Simulation summary

4H-tin disulfide | r2SCAN+rVV10 | theoretical direct band gap deformation potential ∂Eg,dir/∂ln V: 1.70 eV | K: 25.2 GPa [experimental value: SnS2 (berndtite, P-3m1): bulk modulus 29 GPa (single crystal, linear P-V fit to 5 GPa, static compression)]
SrCa2SnTe4 (P2/m, monoclinic) | r2SCAN+rVV10 | theoretical direct band gap deformation potential ∂Eg,dir/∂ln V: -0.14 eV | K: 41.2 GPa